Calculated properties

formula & space group & method & result \\
\hline
alunite (KAl$_{3}$(SO$_{4}$)$_{2}$(OH)$_{6}$) & - & DFT-r2SCAN & mean on site force constant (K) 56 N/m; mean on site force constant (Al) 336 N/m; mean on site force constant (H) 279 N/m; mean on site force constant (S) 1276 N/m; mean on site force constant (O) 416 N/m \\
CsYCdTe$_{3}$ & Cmcm & r²SCAN+rVV10 & mean on site force constant (Cs) 24 N/m; mean on site force constant (Y) 86 N/m; mean on site force constant (Cd) 83 N/m; mean on site force constant (Te) 81 N/m \\